Simulation summary

| compound | case | experiment | method | μe (AMSET, 300 K) [cm²/(V s)] | thermoelectric power from AMSET for 10¹⁹ electrons/cm³ at 300 K [μV K⁻¹] | AMSET-calculated power factor (PF) at 300 K, maximised over electron concentration [μW/(cm K²)] |
|---|---|---|---|---|---|---|
| cuprite (cuprous oxide) | temperature: 300, carriers: electrons, doping: 19 | electron mobility 250 cm²/(V s) (cuprite) | AMSET in r2SCAN | 138 | -303 | 11.2 |